Computed values

DFT (PBEsol) gives tetragonal Sn2TiPbO6 in P4mm, tetragonal a cell volume V of 135.1 Å³ and a number of formula units Z of 1. DFT (r2SCAN) predicts that tetragonal chalcocite (copper(I) sulfide) has a unit cell volume (12 atoms) of 174.7 Å³ and a volume per atom of 14.55 Å³. DFT (r2SCAN) predicts that orthorhombic TaNbNi in Fmmm, orthorhombic has a unit cell volume of 372.5 Å³ and a number of atoms in the cell of 24. PET-OMAD-S (machine-learned potential) predicts that tetragonal TaVSe5 in I4mm, tetragonal has a cell volume (Z = 2) of 502.3 Å³. DFT-LDA gives monoclinic HgZn5Se6 in Pm, monoclinic a conventional cell volume of 273.3 Å³ and a number of formula units Z of 1. DFT (r2SCAN) gives triclinic LiSrCuO2 in P-1, triclinic a volume of the conventional unit cell of 136.0 Å³ and a number of formula units Z of 2. r2SCAN+D3(BJ) gives tetragonal YAgTe2 in P-42_1m, tetragonal a volume of the conventional unit cell of 234.0 Å³ and a number of atoms in the cell of 8. DFT (PBEsol) predicts that BaPbUCoO6 in I-4m2 has a cell volume V (20 atoms) of 262.4 Å³.